Computed values

- FeNi5 in Amm2, orthorhombic: r2SCAN theoretical Eg 0.00 eV
- BaSrSn2N4 in I-4, tetragonal, superlattice with 1/1 periodicity: r²SCANh theoretical Eg 2.39 eV
- Rb2PuBr4Cl2 in C2/m, monoclinic: HSE06 theoretical Eg 2.33 eV
- Nb7B2 in P4/mbm, tetragonal: r2SCAN theoretical Eg 0.00 eV